{"formula": "ZnCN2", "sg": "I-42d, tetragonal", "xc": "r²SCAN", "pressure derivative of the average refractive index (dn/dP) [10⁻³ per GPa]": 7.76, "maximum stress-optic constant C [per TPa]": 16.52, "maximum acousto-optic figure of merit M_2 for longitudinal waves [10⁻¹⁵ s³/kg]": 3.07, "largest Brillouin scattering figure of merit n⁷p²/ρv [10⁻⁹ m² s/kg]": 158.7}